Calculated properties

r2SCAN, quasi-harmonic to first order gives Zr₂Si (space group I4/mcm, No. 140) a mean linear thermal expansion coefficient at 300 K from r2SCAN of 7.1 10⁻⁶/K, a linear thermal expansivity α averaged from 300 K to 1000 K using the r2SCAN meta-GGA of 7.7 10⁻⁶/K, a thermodynamic Gruneisen parameter γ_th at T = 300 K from the r2SCAN meta-GGA of 1.40 and an isochoric temperature derivative of pressure at 300 K from r2SCAN of 2.75 MPa/K.
r2SCAN, quasi-harmonic to first order gives Sr₆Mg₂₃ (space group Fm3̄m, No. 225) a mean linear thermal expansion coefficient at 300 K from r2SCAN of 20.3 10⁻⁶/K, a thermodynamic Gruneisen parameter γ_th at T = 300 K from the r2SCAN meta-GGA of 1.26 and an isochoric temperature derivative of pressure at 300 K from r2SCAN of 1.76 MPa/K.